[r2SCAN+rVV10] Tl9ScTe6 (I4/m, tetragonal): calculated E_g^dir (with SOC) = 0.67 eV
[r2SCAN+rVV10] NaBiIn2Br6 (P21/c, monoclinic): calculated E_g^dir (with SOC) = 1.79 eV